Computed values

1. Ba5Y8Mn4O21 [I4/m], absolute temperature 600 K: r²SCAN+U κ_L along a 1.6 W m⁻¹ K⁻¹, lattice contribution to the b-axis thermal conductivity 1.6 W m⁻¹ K⁻¹, LTC along the c-axis 2.0 W m⁻¹ K⁻¹
2. FeVF6 [R-3], at 600 K: r²SCAN+U κ_L 4.0 W m⁻¹ K⁻¹, lattice thermal conductivity without isotope scattering 4.0 W m⁻¹ K⁻¹, polycrystalline lattice thermal conductivity (100 nm grain size) 3.5 W m⁻¹ K⁻¹, lattice thermal diffusivity α_L 1.3 mm²/s, constant-volume volumetric heat capacity ρc_v 3.15 MJ/(m³ K), heat-capacity-weighted anharmonic linewidth (% of frequency) 5.6
3. La2MgPdO6 [P2_1/c], absolute temperature 300 K: r2SCAN κ_L 4.7 W m⁻¹ K⁻¹, lattice thermal conductivity without isotope scattering 4.7 W m⁻¹ K⁻¹, polycrystalline lattice thermal conductivity (100 nm grain size) 3.0 W m⁻¹ K⁻¹, lattice thermal diffusivity α_L 1.7 mm²/s, constant-volume volumetric heat capacity ρc_v 2.67 MJ/(m³ K), heat-capacity-weighted anharmonic linewidth (% of frequency) 2.2
4. MnTa2O6 [P42/mnm], at 300 K: r²SCAN+U κ_L 6.5 W m⁻¹ K⁻¹, lattice thermal conductivity without isotope scattering 6.5 W m⁻¹ K⁻¹, polycrystalline lattice thermal conductivity (100 nm grain size) 4.7 W m⁻¹ K⁻¹, lattice thermal diffusivity α_L 2.4 mm²/s, constant-volume volumetric heat capacity ρc_v 2.69 MJ/(m³ K), heat-capacity-weighted anharmonic linewidth (% of frequency) 3.0
5. strontium astatide (SrAt2) [P-3m1], absolute temperature 300 K: r²SCAN+rVV10 κ_L 0.89 W m⁻¹ K⁻¹, lattice thermal conductivity without isotope scattering 0.89 W m⁻¹ K⁻¹, polycrystalline lattice thermal conductivity (100 nm grain size) 0.72 W m⁻¹ K⁻¹, lattice thermal diffusivity α_L 1.0 mm²/s, constant-volume volumetric heat capacity ρc_v 0.85 MJ/(m³ K), heat-capacity-weighted anharmonic linewidth (% of frequency) 2.4
6. GaNbO4 [C2/m], at 300 K: r2SCAN κ_L along a 7.7 W m⁻¹ K⁻¹, lattice contribution to the b-axis thermal conductivity 11 W m⁻¹ K⁻¹, LTC along the c-axis 8.7 W m⁻¹ K⁻¹
7. Cu2HgGeSe2S2 [Fmm2], absolute temperature 300 K: r2SCAN κ_L along a 1.5 W m⁻¹ K⁻¹, lattice contribution to the b-axis thermal conductivity 1.5 W m⁻¹ K⁻¹, LTC along the c-axis 1.2 W m⁻¹ K⁻¹
8. CuZn2F6 [P21/c], at 300 K: r2SCAN κ_L 2.8 W m⁻¹ K⁻¹, lattice thermal conductivity without isotope scattering 2.8 W m⁻¹ K⁻¹, polycrystalline lattice thermal conductivity (100 nm grain size) 2.4 W m⁻¹ K⁻¹, lattice thermal diffusivity α_L 0.94 mm²/s, constant-volume volumetric heat capacity ρc_v 2.95 MJ/(m³ K), heat-capacity-weighted anharmonic linewidth (% of frequency) 5.2
9. ordered W0.75Mo0.25Te1.5Se0.5 [P-6m2], absolute temperature 300 K: r²SCAN+rVV10 κ_L 21 W m⁻¹ K⁻¹, lattice thermal conductivity without isotope scattering 23 W m⁻¹ K⁻¹, polycrystalline lattice thermal conductivity (100 nm grain size) 9.7 W m⁻¹ K⁻¹, lattice thermal diffusivity α_L 13 mm²/s, constant-volume volumetric heat capacity ρc_v 1.61 MJ/(m³ K), heat-capacity-weighted anharmonic linewidth (% of frequency) 0.32
10. ScSe2 [C2/m], absolute temperature 600 K: r2SCAN κ_L 2.4 W m⁻¹ K⁻¹, lattice thermal conductivity without isotope scattering 2.4 W m⁻¹ K⁻¹, polycrystalline lattice thermal conductivity (100 nm grain size) 1.9 W m⁻¹ K⁻¹, lattice thermal diffusivity α_L 1.4 mm²/s, constant-volume volumetric heat capacity ρc_v 1.76 MJ/(m³ K), heat-capacity-weighted anharmonic linewidth (% of frequency) 4.1
11. NiGeTeO6 [P-31c], at 600 K: r²SCAN+U κ_L along a 7.3 W m⁻¹ K⁻¹, lattice contribution to the b-axis thermal conductivity 7.3 W m⁻¹ K⁻¹, LTC along the c-axis 5.1 W m⁻¹ K⁻¹
12. Ru(TeO3)2 [P2_1/c], absolute temperature 300 K: r2SCAN κ_L along a 7.0 W m⁻¹ K⁻¹, lattice contribution to the b-axis thermal conductivity 2.9 W m⁻¹ K⁻¹, LTC along the c-axis 4.5 W m⁻¹ K⁻¹
13. Nb2Co2GaBi [I-42d], absolute temperature 300 K: r2SCAN κ_L 12 W m⁻¹ K⁻¹, lattice thermal conductivity without isotope scattering 12 W m⁻¹ K⁻¹, polycrystalline lattice thermal conductivity (100 nm grain size) 7.2 W m⁻¹ K⁻¹, lattice thermal diffusivity α_L 5.4 mm²/s, constant-volume volumetric heat capacity ρc_v 2.27 MJ/(m³ K), heat-capacity-weighted anharmonic linewidth (% of frequency) 0.55
14. BiGaAl2S6 [C2/c], absolute temperature 300 K: r²SCAN+rVV10 κ_L 1.2 W m⁻¹ K⁻¹, lattice thermal conductivity without isotope scattering 1.2 W m⁻¹ K⁻¹, polycrystalline lattice thermal conductivity (100 nm grain size) 1.0 W m⁻¹ K⁻¹, lattice thermal diffusivity α_L 0.83 mm²/s, constant-volume volumetric heat capacity ρc_v 1.49 MJ/(m³ K), heat-capacity-weighted anharmonic linewidth (% of frequency) 2.5
15. BaSrMgTe3 [Pnma], absolute temperature 300 K: r²SCAN+rVV10 κ_L 1.0 W m⁻¹ K⁻¹, lattice thermal conductivity without isotope scattering 1.1 W m⁻¹ K⁻¹, polycrystalline lattice thermal conductivity (100 nm grain size) 0.85 W m⁻¹ K⁻¹, lattice thermal diffusivity α_L 0.89 mm²/s, constant-volume volumetric heat capacity ρc_v 1.14 MJ/(m³ K), heat-capacity-weighted anharmonic linewidth (% of frequency) 1.7
16. GePN3 [P2_1], absolute temperature 600 K: r2SCAN κ_L along a 23 W m⁻¹ K⁻¹, lattice contribution to the b-axis thermal conductivity 27 W m⁻¹ K⁻¹, LTC along the c-axis 22 W m⁻¹ K⁻¹